formula & space group & system & method & remark & result \\
\hline
ordered SrMg$_{0.5}$Zn$_{1.5}$ & Imm2, #44 & - & r2SCAN & - & absorptive part of the interband relative permittivity at 3 eV 3.8; absorptive part of the interband relative permittivity at 5 eV 3.0 \\
Cs$_{2}$ZrSe$_{3}$ & Cmcm, #63 & - & r2SCAN+SOC & - & undoped electrical conductivity over relaxation time at 900 K 0.00043 ×10¹⁸ per Ω m s \\
V$_{4}$Cr$_{2}$Ga$_{3}$C$_{3}$ & C2/c, #15 & - & r2SCAN & - & magnetic moment 0.0 μB per atom \\
CdBe2HgTe4 & I-42m & - & PBEsol & doubtful & mean high-frequency relative permittivity 9.530; long-wavelength refractive index n$_{∞}$ averaged over polarisation directions 3.087 \\
La3Ge5 & Cmcm & - & r2SCAN & - & ρλ along the worst axis 28.5 ×10⁻¹⁶ Ω m² \\
CaZn2Ga & Amm2 & - & r2SCAN & - & energy width ΔE of the hyperbolic window 0.00 eV; mean imaginary dielectric constant ε₂ due to interband transitions at wavelengths of 800 to 2500 nm 37 \\
Mg3Cu8Ge & R3m & - & r2SCAN & - & ratio of absorption cross-section to particle volume for a small sphere suspended in water at wavelengths of 400 to 700 nm 17 μm²/μm³; ratio of absorption cross-section to particle volume for a small sphere suspended in water at wavelengths of 700 to 1350 nm 3.8 μm²/μm³ \\
RbLiHfS$_{3}$ & Cmcm, #63 & aluminum incorporated on the hafnium sublattice & r2SCAN with HSE06 band edges & - & (+/0) level relative to the valence band maximum 0.50 eV; (+/0) level's depth below the conduction band minimum 2.01 eV; (0/-) level relative to the valence band maximum 0.70 eV; (0/-) level's depth below the conduction band minimum 1.81 eV \\
AmClF$_{2}$ & Cmcm, #63 & - & r2SCAN & - & hole mass along the b-axis 2.2 m_0; m*$_{h}$,a 5.7 m_0; hole effective mass along [001] 33 m_0 \\
La$_{4}$SiTe$_{3}$ & P2/c, #13 & - & r2SCAN+rVV10 & - & elastic stiffness constant C$_{44}$ 48.8 GPa; elastic stiffness constant C$_{55}$ 49.1 GPa; elastic stiffness constant C$_{66}$ 33.0 GPa; elastic stiffness constant C$_{15}$ -22.1 GPa; elastic stiffness constant C$_{25}$ 21.1 GPa; elastic stiffness constant C$_{35}$ -0.5 GPa \\
C$_{18}$H$_{14}$N$_{2}$O$_{6}$ & P-1, #2 & - & r2SCAN+rVV10 & - & energy above hull (E$_{hull}$) 337 meV per atom; atomisation energy per atom 5.14 eV per atom; density ρ 1.57 g/cm3 \\
V$_{5}$RhSi$_{2}$ & P-4m2, #115 & - & r2SCAN & - & λ$_{ep}$ 0.57; partial λ of the lowest three phonon branches relative to λ$_{tot}$ 17 %; superconducting transition temperature 4.0 K; T$_{c}$ (anisotropic) 4.6 K; critical temperature T$_{c}$ estimated with McMillan's equation 4.4 K; Tc (Allen-Dynes) 4.5 K \\